DFT results

| formula | symmetry | system | method | remark | average DOS within approximately ±0.2 eV of the Fermi level [states/eV per atom] |
|---|---|---|---|---|---|
| Zr2Co2Li | #71 | -3% strain along [010], no Poisson relaxation | MS2 | doubtful: the average over energy may be far from the value at the Fermi level itself, and can even change the other way | 0.765 |
| TiNiCu2 | P21/m | - | LDA | - | 0.700 |